First-principles data

compound & symmetry & case & method & remark & result \\
\hline
La$_2$TiP$_2$N$_6$ & R$\bar{3}$m, #166 & - & HSE06 hybrid DFT & - & computed direct gap E$_g$^dir 2.29 eV; computed SOC-corrected band gap 1.95 eV \\
HfZrO$_4$ & P2$_1$, #4 & missing hafnium atom, optimal growth conditions for forming the defect & r²SCAN with HSE06 band edges & further charges may be stable & formation energy at the VBM for charge state +2 5.35 eV; formation energy at the VBM for charge state +1 5.63 eV; formation energy at the VBM for charge state 0 6.77 eV; formation energy at the VBM for charge state -1 8.28 eV; formation energy at the VBM for charge state -2 9.99 eV; formation energy at the VBM for charge state -3 11.80 eV \\
Hf$_4$AlSnN$_2$ & P$\bar{6}$m2, #187 & - & r2SCAN meta-GGA & - & electric field gradient (EFG) V$_{zz}$ at nitrogen nuclei -0.23 ×10²¹ V/m²; N quadrupolar asymmetry parameter η$_Q$ 0.00; magnitude of the N quadrupole coupling constant 0.114 MHz; frequency of the uppermost N NQR line 0.086 MHz \\
CdInAsS & R3m, #160 & - & r²SCAN+rVV10 & - & density ρ 5.20 g/cc; energy above the lowest-energy combination of other phases 20 meV/atom; cohesive energy of the solid 3.08 eV per atom \\
K2HgZnAs2 & P-6m2 & - & r²SCAN+rVV10 & - & D(E$_F$) with spin-orbit interaction 0.015 per eV per atom \\
Tl$_2$ZrF$_6$ & P4$_2$/mnm, #136 & - & HSE06 hybrid DFT & - & computed electronic band gap 5.83 eV \\
Ca$_2$CdO$_3$ & Immm, #71 & - & r2SCAN meta-GGA & - & average volume per atom 13.5 Å³ per atom \\
MgAg(100) (Pm$\bar{3}$m)/calcium oxide (100) (Fm$\bar{3}$m) interface & - & - & r²SCAN+rVV10 & this method failed a lab check: work of separation & ideal work of separation 1.47 J/m² \\
NbCuZnAl & Pmmm, #47 & - & r2SCAN meta-GGA & - & electric field gradient (EFG) V$_{zz}$ at aluminum nuclei 3.34 ×10²¹ V/m²; Al quadrupolar asymmetry parameter η$_Q$ 0.13; magnitude of the Al quadrupole coupling constant 11.8 MHz; frequency of the uppermost Al NQR line 3.54 MHz \\
Sr$_2$CaP$_2$O$_8$ & R$\bar{3}$m, #166 & germanium-on-phosphorus substitution, 1 out of 8 & DFT (PBEsol) & - & substitution energy E$_{sub}$ 5.84 eV \\
TlSr2CoO5 & Cmc21 & - & r²SCAN+U shifted to the HSE06 gap & - & static refractive index n(0) 2.17; high-frequency dielectric constant 4.71; optical constant n at 589 nm 2.30; Δn (long-wavelength limit) 0.063; optical birefringence at 589 nm 0.104; reciprocal dispersive power 9.8 \\
La3AlTiSe7 & P63 & - & r²SCAN+rVV10 & - & E above hull 0.0 meV/atom; cohesive energy of the solid 5.29 eV per atom; density ρ 5.63 g/cc \\
VMoMnGe & F$\bar{4}$3m, #216 & - & r2SCAN meta-GGA & not the ground state; doubtful: it includes the strain energy of another functional's geometry & ΔE$_f$ -0.10 eV per atom \\
Co$_3$Pt & I4/mmm, #139 & - & r2SCAN meta-GGA & - & bulk modulus B$_0$ 209 GPa \\
Ta$_6$Mo$_5$Co & Immm, #71 & - & r2SCAN meta-GGA & - & average volume per atom 16.3 Å³ per atom \\
TlLu$_4$N$_3$ & P6$_3$/mmc, #194 & - & r2SCAN meta-GGA & - & average volume per atom 16.2 Å³ per atom \\
Y$_3$ONS$_2$ & C2/m, #12 & fluorine-on-oxygen substitution, optimal growth conditions for forming the defect & r²SCAN with HSE06 band edges & further charges may be stable & formation energy with the Fermi level at midgap -1.11 eV \\
TiIrGe & Pnma, #62 & Ir-193 Mossbauer data & r2SCAN meta-GGA & - & Ir isomer shift relative to Ir metal -0.09 mm/s \\
SrGaAl & P4/nmm, #129 & - & r2SCAN meta-GGA & - & mean interband ε″ (800–2500 nm) 13 \\
NaSrRu2O8 & I-4 & - & r2SCAN meta-GGA & - & Curie-Weiss temperature θ$_{CW}$ -2.7 K \\
Dy3AgGeS7 & P63 & S vacancy, site 6c at 0.1 0.58 0.65 & DD-RSH-CAM & further charges may be stable; 4f levels left out & (0/+2) CTL above the VBM 1.24 eV; (0/+2) CTL below the CBM 1.91 eV \\
MoSi2 on Si(110), with segregated Mg & - & - & r²SCAN with HSE06 band edges & this method failed its lab check & n-type barrier height 0.46 eV; p-type barrier height 0.66 eV \\
CaHfTi$_2$O$_7$ & P$\bar{1}$, #2 & aluminum-on-titanium substitution, 2i site at (0.37, 0.13, 0.75), under the growth conditions most favorable for the defect & r²SCAN with HSE06 band edges & - & formation energy at the VBM for charge state -1 2.28 eV \\
K2Hf3O6(O2) & P21/m & - & r²SCAN0 & - & average volume per atom 17.0 Å³ per atom \\
chalcopyrite-type CuPN$_2$ & - & carriers: holes & PBEsol, with HSE06's band energies & - & hole mobility along the highest-mobility axis (full matrix elements) 15 cm2/V·s; hole mobility perpendicular to the c axis in a tetragonal, trigonal or hexagonal crystal 15 cm2/V·s; μ$_p$ ∥ c (uniaxial crystal) 10 cm2/V·s; hole mobility weighted by the density-of-states effective mass to the power 3/2 200 cm2/V·s; hole momentum relaxation time 20 fs; p-type Seebeck coefficient magnitude predicted by that model for 10¹⁸ carriers/cm³ 670 μV K⁻¹ \\
Hf$_3$Zr$_3$ZnSb$_2$ & P$\bar{6}$2m, #189 & - & r2SCAN meta-GGA & - & second-order elastic constant C$_{11}$ 224 GPa; second-order elastic constant C$_{12}$ 82.0 GPa; second-order elastic constant C$_{13}$ 81.2 GPa; second-order elastic constant C$_{33}$ 171 GPa; second-order elastic constant C$_{44}$ 81.9 GPa \\
(100) MgSnFeF$_6$ surface & C2, #5 & 5.3 Å thick film & HSE12s & - & surface electron affinity (EA) 1.92 eV \\
C$_9$H$_5$N$_3$ & P2$_1$/c, #14 & missing nitrogen atom, Wyckoff 4e, x = 0.38, y = 0.04, z = 0.66, equilibrated with the competing phases the compound would decompose into & r²SCAN+rVV10 with HSE06 band edges & - & formation energy with the Fermi level at midgap 0.90 eV \\
Mg3WO6 & R-3 & - & r2SCAN meta-GGA & - & density of states effective mass for electrons 12 m_0; effective density of states at the conduction band edge at 300 K 1.1e+21 cm^-3; spacing of the two lowest CBs 0.00 eV; hole mass 7.1 m_0; m*$_{DOS}$,h 11 m_0; effective density of states for holes at T = 300 K 8.8e+20 cm^-3 \\
Sn4SSeTe2 & R-3m & at 6 GPa & PET-OMat-S (machine-learned potential) & - & average volume per atom 26.5 Å³ per atom \\
ZnMoO4 & C2/c & electrons & r²SCAN with spin–orbit coupling & - & thermopower at 300 K for a doping level of 1e+18 cm⁻³ -671 μV K⁻¹; thermopower at 300 K for a doping level of 1e+19 cm⁻³ -473 μV K⁻¹; thermopower at 300 K for a doping level of 1e+20 cm⁻³ -277 μV K⁻¹; thermopower at 300 K for a doping level of 1e+21 cm⁻³ -101 μV K⁻¹ \\
Zr$_2$FeNiSb$_2$ & R3m, #160 & calculated at 300 K & r2SCAN meta-GGA & - & third- to second-order force ratio F$_3$/F$_2$ in percent at classical thermal displacements 12; percent 4-phonon contribution to τ⁻¹ of heat-carrying phonons 4; 100 × κ$_C$/(κ$_P$ + κ$_C$) 1 \\